First-principles data

formula & symmetry & method & result \\
\hline
Hf₃Zr₃PdSb₂ & P-62m, no. 189 & HSE & density of states within about 0.2 eV of the Fermi level 0.454 states/eV per atom \\
Rb2Cd3ZnF12 & R-3m & HSE & sizes of the largest moments within atomic spheres (Zn) 0.23 μB; sizes of the largest moments within atomic spheres (F) 0.15 μB; sizes of the largest moments within atomic spheres (Cd) 0.10 μB \\